Simulation summary

## MnMgGeO<sub>4</sub> in Imma, No. 74
r²SCAN + spin-orbit coupling results
magnetocrystalline anisotropy K: 0.073 MJ/m³
magnetic anisotropy energy (MAE): 0.035 meV per magnetic atom

## Fe<sub>2</sub>TiSc in P4/mmm, No. 123
r²SCAN + spin-orbit coupling results
magnetocrystalline anisotropy K: 0.19 MJ/m³
magnetic anisotropy energy (MAE): 0.037 meV per magnetic atom
magnetic anisotropy field H<sub>K</sub>: 1.0 T
magnetic hardness parameter: 1.05
theoretical maximum energy product: 44 kJ/m³
total spin magnetisation (μ₀M_spin): 0.47 T

## Fe<sub>9</sub>Mo<sub>2</sub>Zr in R-3m, No. 166
r²SCAN + spin-orbit coupling results
magnetocrystalline anisotropy K: -1.00 MJ/m³
magnetic anisotropy energy (MAE): -0.11 meV per magnetic atom
total spin magnetisation (μ₀M_spin): 1.52 T

## Nb2VPd9 in P4/mmm
r²SCAN + spin-orbit coupling results
magnetocrystalline anisotropy K: 0.31 MJ/m³
magnetic anisotropy energy (MAE): 0.36 meV per magnetic atom

## RaMn<sub>2</sub>O<sub>9</sub>P<sub>2</sub> in C2, No. 5
r²SCAN + spin-orbit coupling results
magnetocrystalline anisotropy K: 0.36 MJ/m³
magnetic anisotropy energy (MAE): 0.22 meV per magnetic atom
magnetic hardness parameter: 1.38
theoretical maximum energy product: 47 kJ/m³
total spin magnetisation (μ₀M_spin): 0.49 T

## RuMnCr<sub>2</sub> in P4mm, No. 99
r²SCAN + spin-orbit coupling results
magnetocrystalline anisotropy K: 1.65 MJ/m³
magnetic anisotropy energy (MAE): 0.18 meV per magnetic atom
magnetic anisotropy field H<sub>K</sub>: 6.2 T
magnetic hardness parameter: 2.17
theoretical maximum energy product: 87 kJ/m³
total spin magnetisation (μ₀M_spin): 0.66 T

## Ag3MnCr2Se6 in C2/m
r²SCAN + spin-orbit coupling results
magnetocrystalline anisotropy K: 0.19 MJ/m³
magnetic anisotropy energy (MAE): 0.096 meV per magnetic atom
magnetic hardness parameter: 1.01
theoretical maximum energy product: 47 kJ/m³
total spin magnetisation (μ₀M_spin): 0.49 T

## Fe<sub>3</sub>Mn<sub>2</sub>V<sub>4</sub> in P-3m1, No. 164
r²SCAN + spin-orbit coupling results
magnetocrystalline anisotropy K: 0.47 MJ/m³
magnetic anisotropy energy (MAE): 0.038 meV per magnetic atom
magnetic anisotropy field H<sub>K</sub>: 2.4 T
magnetic hardness parameter: 1.55
theoretical maximum energy product: 49 kJ/m³
total spin magnetisation (μ₀M_spin): 0.50 T

## V2Pd9Zn in P4/mmm
r²SCAN + spin-orbit coupling results
magnetocrystalline anisotropy K: -0.045 MJ/m³
magnetic anisotropy energy (MAE): -0.024 meV per magnetic atom

## TlMnBr4 in P-1
r²SCAN + spin-orbit coupling results
magnetocrystalline anisotropy K: 0.47 MJ/m³
magnetic anisotropy energy (MAE): 0.53 meV per magnetic atom

## Ir<sub>2</sub>V<sub>2</sub>Y in I4/mmm, No. 139
r²SCAN + spin-orbit coupling results
magnetocrystalline anisotropy K: -1.71 MJ/m³
magnetic anisotropy energy (MAE): -0.48 meV per magnetic atom

## C<sub>12</sub>H<sub>40</sub>As<sub>2</sub>Mn<sub>3</sub>N<sub>8</sub>S<sub>8</sub> in P-1, No. 2
r²SCAN + spin-orbit coupling results
magnetocrystalline anisotropy K: 0.026 MJ/m³
magnetic anisotropy energy (MAE): 0.042 meV per magnetic atom

## MnBiCsSe<sub>3</sub> in Cmcm, No. 63
r²SCAN + spin-orbit coupling results
magnetocrystalline anisotropy K: 0.18 MJ/m³
magnetic anisotropy energy (MAE): 0.21 meV per magnetic atom

## Ir<sub>2</sub>FeZr<sub>3</sub> in Cmmm, No. 65
r²SCAN + spin-orbit coupling results
magnetocrystalline anisotropy K: 1.15 MJ/m³
magnetic anisotropy energy (MAE): 0.75 meV per magnetic atom
total spin magnetisation (μ₀M_spin): 0.16 T

## FeScC<sub>2</sub> in Amm2, No. 38
r²SCAN + spin-orbit coupling results
magnetocrystalline anisotropy K: 0.17 MJ/m³
magnetic anisotropy energy (MAE): 0.045 meV per magnetic atom

## AuPdV<sub>3</sub> in I4mm, No. 107
r²SCAN + spin-orbit coupling results
magnetocrystalline anisotropy K: 0.96 MJ/m³
magnetic anisotropy energy (MAE): 0.22 meV per magnetic atom